DFT results

cubic aluminum antimonide / r2SCAN / conventional cell volume: 235.8 Å³ / number of formula units Z: 4 / volume per atom: 29.47 Å³